DFT results

ordered Mg$_{0.2}$Cd$_{0.2}$Zn$_{0.6}$O(120) slab (Pna2$_{1}$)
functional: r2SCAN meta-GGA
surface ionization energy: 5.9 eV